First-principles data

According to r²SCAN, ordered CaIrIn₀.₅Al₁.₅ (Cm) has an optical dielectric constant (real part, 633 nm) of -8.2 and an imaginary part of the dielectric constant at a wavelength of 633 nm of 11.

According to r²SCAN, Ca3Al2Ge4 (C2/m) has an optical dielectric constant (real part, 633 nm) of 13 and an imaginary part of the dielectric constant at a wavelength of 633 nm of 25.

According to r²SCAN, Rh1 V8 (I4/mmm) has an optical dielectric constant (real part, 633 nm) of -5.0 and an imaginary part of the dielectric constant at a wavelength of 633 nm of 28.

At the r²SCAN level, SrPdPt2Ga2 (P-3m1) shows an optical dielectric constant (real part, 633 nm) of -2.0 and an imaginary part of the dielectric constant at a wavelength of 633 nm of 9.3.

At the r²SCAN level, In1 Rh1 Sn1 (F-43m) shows an optical dielectric constant (real part, 633 nm) of -0.19 and an imaginary part of the dielectric constant at a wavelength of 633 nm of 8.5.

According to r²SCAN, Ge4 Ho3 Pd4 (Immm) has an optical dielectric constant (real part, 633 nm) of 7.3 and an imaginary part of the dielectric constant at a wavelength of 633 nm of 16.

At the r²SCAN level, YAlB4 (Pbam) shows an optical dielectric constant (real part, 633 nm) of 0.00 and an imaginary part of the dielectric constant at a wavelength of 633 nm of 9.9.

At the r²SCAN level, Ca1 Pt1 Sc1 (P4/nmm) shows an optical dielectric constant (real part, 633 nm) of -6.1 and an imaginary part of the dielectric constant at a wavelength of 633 nm of 15.

At the r²SCAN level, MoCr3N (Pm-3m) shows an optical dielectric constant (real part, 633 nm) of -4.1 and an imaginary part of the dielectric constant at a wavelength of 633 nm of 29.

According to r²SCAN, Y5Ag4Zn (P4/mmm) has an optical dielectric constant (real part, 633 nm) of -3.7 and an imaginary part of the dielectric constant at a wavelength of 633 nm of 8.7.

According to r2SCAN+rVV10, Sc2S3-type diytterbium triselenide has an optical dielectric constant (real part, 633 nm) of 3.1 and an imaginary part of the dielectric constant at a wavelength of 633 nm of 1.6.

At the r²SCAN level, Ga4 Pd2 Sc3 (C2/m) shows an optical dielectric constant (real part, 633 nm) of -2.5 and an imaginary part of the dielectric constant at a wavelength of 633 nm of 17.

According to r²SCAN, B2 YbAg has an optical dielectric constant (real part, 633 nm) of -4.5 and an imaginary part of the dielectric constant at a wavelength of 633 nm of 7.8.

At the r²SCAN level, Cu2RhGe (Fmmm) shows an optical dielectric constant (real part, 633 nm) of 0.47 and an imaginary part of the dielectric constant at a wavelength of 633 nm of 20.

According to r²SCAN, Co3 Ir1 Ti4 (R-3m) has an optical dielectric constant (real part, 633 nm) of 14 and an imaginary part of the dielectric constant at a wavelength of 633 nm of 18.

At the r²SCAN level, TbAu2In (Fm-3m) shows an optical dielectric constant (real part, 633 nm) of -18 and an imaginary part of the dielectric constant at a wavelength of 633 nm of 11.

At the r2SCAN+rVV10 level, TiBi4 (Ibam) shows an optical dielectric constant (real part, 633 nm) of -3.0 and an imaginary part of the dielectric constant at a wavelength of 633 nm of 29.

At the r²SCAN level, As1 Co1 Li1 (P4/nmm) shows an imaginary part of the dielectric constant at a wavelength of 633 nm of 13.

At the r²SCAN level, Au1 In2 Rh2 (P4/mbm) shows an optical dielectric constant (real part, 633 nm) of -4.1 and an imaginary part of the dielectric constant at a wavelength of 633 nm of 15.

According to r²SCAN, ordered Ba₀.₅Ca₀.₅Au₂In (R-3m) has an optical dielectric constant (real part, 633 nm) of -11 and an imaginary part of the dielectric constant at a wavelength of 633 nm of 9.0.

At the r²SCAN level, Al1 Au2 Ni1 (P4mm) shows an optical dielectric constant (real part, 633 nm) of -11 and an imaginary part of the dielectric constant at a wavelength of 633 nm of 13.

According to r²SCAN, Mg2Pd8P (P4/mmm) has an optical dielectric constant (real part, 633 nm) of -7.0 and an imaginary part of the dielectric constant at a wavelength of 633 nm of 23.

According to r²SCAN, Cu1 In1 Ni1 Ti1 (F-43m) has an optical dielectric constant (real part, 633 nm) of 6.3 and an imaginary part of the dielectric constant at a wavelength of 633 nm of 14.

According to r²SCAN, C3 Hf4 N1 (R-3m) has an optical dielectric constant (real part, 633 nm) of 4.2 and an imaginary part of the dielectric constant at a wavelength of 633 nm of 6.3.

At the r²SCAN level, O6 Rh1 Sc1 Sr2 (Fm-3m) shows an optical dielectric constant (real part, 633 nm) of 1.6 and an imaginary part of the dielectric constant at a wavelength of 633 nm of 4.2.

According to r²SCAN, Cu1 Pd2 S4 (Cmmm) has an optical dielectric constant (real part, 633 nm) of 1.9 and an imaginary part of the dielectric constant at a wavelength of 633 nm of 23.

At the r²SCAN level, Pd1 Rh2 Ti1 (P4/mmm) shows an optical dielectric constant (real part, 633 nm) of 3.1 and an imaginary part of the dielectric constant at a wavelength of 633 nm of 46.

At the r²SCAN level, Nb2 Sn1 Ta1 (P4/mmm) shows an optical dielectric constant (real part, 633 nm) of 4.0 and an imaginary part of the dielectric constant at a wavelength of 633 nm of 25.

According to r²SCAN, Fe1 Ga2 Sc6 (P-62m) has an optical dielectric constant (real part, 633 nm) of 0.07 and an imaginary part of the dielectric constant at a wavelength of 633 nm of 13.

According to r²SCAN, B1 Bi1 Hf2 (R-3m) has an optical dielectric constant (real part, 633 nm) of -3.1 and an imaginary part of the dielectric constant at a wavelength of 633 nm of 25.

According to r²SCAN, Al5 Ni3 Sc2 (Cmc2₁) has an optical dielectric constant (real part, 633 nm) of -0.57 and an imaginary part of the dielectric constant at a wavelength of 633 nm of 20.

According to r2SCAN+rVV10, Ba2SnBiSb (Pmmn) has an optical dielectric constant (real part, 633 nm) of 3.7 and an imaginary part of the dielectric constant at a wavelength of 633 nm of 12.